Formula & Space group & Functional & Result \\
\hline
HfSnO4 & Pnc2 & GGA-PBEsol & volume of the conventional unit cell (12 atoms) 144.0 Å³ \\
EuF3 & Pnma & rev-vdW-DF2 & volume of the conventional unit cell 205.8 Å³; number of atoms in the cell 16 \\